First-principles data

indium gallium nitride InGa<sub>3</sub>N<sub>4</sub> in Cm, (10-1) face; HSE06, as a correction to r2SCAN+rVV10 (remark: from the mean of two faces 1.0 eV apart); surface IP (HSE06, most stable facet) 6.01 eV; surface electron affinity χ calculated with HSE06 3.79 eV